First-principles data

Formula	Space group	Functional	Result
Ca3RuCu2	No. 11	r²SCAN	volume of the unit cell 285.8 Å³; number of formula units Z 2
RbAuSeS2	No. 15	r²SCAN+D4	volume of the unit cell (20 atoms) 563.2 Å³; volume per atom 28.16 Å³
ScSe	No. 187	GGA-PBEsol	volume of the conventional unit cell (2 atoms) 39.88 Å³
Zr2TiMoSi8	No. 3	GGA-PBE	unit cell volume 182.4 Å³; number of atoms in the cell 12
Ca5Bi2O2	No. 123	HISS+SOC	cell volume 216.3 Å³; number of atoms in the cell 9
In4N2PAs	No. 38	GGA-PBEsol	conventional cell volume (Z = 4) 655.5 Å³; volume per atom 20.49 Å³
Cs2AcLaSeS3	No. 6	PET-MAD-S 1.6 (machine-learned potential)	volume of the unit cell 274.4 Å³; number of atoms in the cell 8
C18H16FN	No. 2	r²SCAN+rVV10	unit cell volume 631.4 Å³; number of formula units Z 2
MgZnSi	No. 65	r²SCAN	unit cell volume (12 atoms) 260.2 Å³; volume per atom 21.68 Å³
Ho3CrO6	No. 148	r²SCAN+U	unit cell volume (hexagonal axes) 792.0 Å³; number of atoms in the cell 60
PbMn2F6	No. 162	GGA-PBEsol	volume of the conventional unit cell (9 atoms) 137.7 Å³
AlAsO4	No. 227	AM05	cell volume V 516.5 Å³; number of formula units Z 8